[r²SCAN] orthorhombic HfMnP (Pnma, No. 62): energy above the hull (EAH) = 0.0 meV per atom, E_coh per atom = 5.37 eV/atom, density of states at the Fermi energy = 0.21 per eV per atom, bare Sommerfeld coefficient = 1.50 mJ/(mol K²), crystal density = 10.23 g/cm³, ΔE_f with SOC = -1.045 eV/atom